Calculations on Zr3HfO8 (space group Pmm2) with LDA yield a cell volume of 128.9 Å³ and a number of formula units Z of 1.
With r2SCAN, we obtain for Cs₂Pt₄Ge₃Si (space group P-4m2, #115) a cell volume of 262.0 Å³ and a number of atoms in the cell of 10.
With r2SCAN, we obtain for Hf₂NbFe (space group R-3m, #166) a cell volume (hexagonal axes) of 1334 Å³, a number of atoms in the cell of 72 and a volume per atom of 18.53 Å³.
Calculations on CdZnSeS (space group Pmm2) with Stillinger-Weber (force field) yield a cell volume of 95.00 Å³ and a number of atoms in the cell of 4.
With PBEsol, we obtain for Y2IrIn (space group P4/mmm) a cell volume (Z = 1) of 90.75 Å³ and a volume per atom of 22.69 Å³.
With OFR2, we obtain for cubic MoC (space group Fm-3m, #225) a cell volume (8 atoms) of 82.73 Å³.
With rVV10, we obtain for AlAs (space group P4/nmm, #129) a cell volume of 93.50 Å³ and a number of atoms in the cell of 4.
Calculations on MgAgAu4Zn2 (space group R-3m) with r2SCAN yield a cell volume (hexagonal axes, Z = 3) of 396.5 Å³.
Calculations on TaSiGe₂ (space group P3m1, #156) with PET-OMat-S (machine-learned potential) yield a cell volume of 91.26 Å³ and a number of formula units Z of 1.
With HSE06, we obtain for CaZnGe₂N₄ (space group I-4, #82) a cell volume (16 atoms) of 199.5 Å³ and a volume per atom of 12.47 Å³.
With PBEsol, we obtain for Sc₃Hf (space group Immm, #71) a cell volume of 180.6 Å³, a number of formula units Z of 2 and a volume per atom of 22.57 Å³.
Calculations on CuGaGe₂P₄ (space group Pmm2, #25) with r2SCAN+rVV10 yield a cell volume of 154.1 Å³ and a number of atoms in the cell of 8.
With r2SCAN, we obtain for Co₂Pd₂Ni₃ (space group Imm2, #44) a cell volume (14 atoms) of 168.1 Å³ and a volume per atom of 12.01 Å³.
With r2SCAN+rVV10, we obtain for KTlGe₂Cl₆ (space group C2/c, #15) a cell volume of 1155 Å³, a number of formula units Z of 4 and a volume per atom of 28.87 Å³.
With HSEsol, we obtain for TlTaS₃ (space group Pnma, #62) a cell volume of 454.0 Å³ and a number of atoms in the cell of 20.
Calculations on SrLaNiRuO₄ (space group I-4m2, #119) with r2SCAN+U yield a cell volume of 219.4 Å³ and a number of formula units Z of 2.
Calculations on K₂Ba₂Pt (space group P-3m1, #164) with r2SCAN yield a cell volume (Z = 1) of 286.2 Å³ and a volume per atom of 57.24 Å³.
With r2SCAN+rVV10, we obtain for La₂NiRhBi₄ (space group P-4m2, #115) a cell volume of 210.6 Å³ and a number of formula units Z of 1.
Calculations on shandite-type Co₃Sn₂S₂ with r2SCAN+D3 yield a cell volume (hexagonal axes) of 317.9 Å³ and a number of atoms in the cell of 21.
Calculations on Ac2NPo (space group P4/nmm) with r2SCAN yield a cell volume (8 atoms) of 245.8 Å³.
With SevenNet-0 (machine-learned potential), we obtain for BaTeF₆ (space group Fm-3m, #225) a cell volume (Z = 4) of 830.7 Å³ and a volume per atom of 25.96 Å³.
Calculations on Pd₂Ag₂Al (space group Fmmm, #69) with PBEsol yield a cell volume (Z = 4) of 302.5 Å³.
With r2SCAN, we obtain for Tm₅Ir₄Ge₁₀ (space group P4/mbm, #127) a cell volume (38 atoms) of 708.3 Å³.
Calculations on Cd₃PClI₂ (space group Pm, #6) with PET-MAD-S 1.6+D3(BJ) (machine-learned potential) yield a cell volume (7 atoms) of 234.6 Å³.